r2SCAN run on CaAg2SnS4 (space group P-42m) finished: unit cell volume (Z = 1) = 206.1 Å³
r2SCAN+rVV10 run on PbHfCl6 (space group P42/m) finished: unit cell volume (16 atoms) = 448.5 Å³
r2SCAN run on K2Ba2AsP (space group P-4m2) finished: unit cell volume (6 atoms) = 230.2 Å³
r2SCAN run on MgF₂ (magnesium fluoride) (space group Pbcn, No. 60) finished: unit cell volume (Z = 4) = 127.0 Å³, volume per atom = 10.58 Å³
GAM run on Ba₂LiO₃ (space group Immm, No. 71) finished: unit cell volume = 219.1 Å³, number of formula units Z = 2
MACE-MPA-0 (machine-learned potential) run on Ir₅Sn₇ (space group I4mm, No. 107) finished: unit cell volume (24 atoms) = 487.3 Å³
r2SCAN+rVV10 run on C₁₁H₂₂N₂S₄ (space group P2₁, No. 4) finished: unit cell volume (78 atoms) = 747.2 Å³
PET-OMAD-S (machine-learned potential) run on As₃SbSeTe₅ (space group Cm, No. 8) finished: unit cell volume (20 atoms) = 544.2 Å³, volume per atom = 27.21 Å³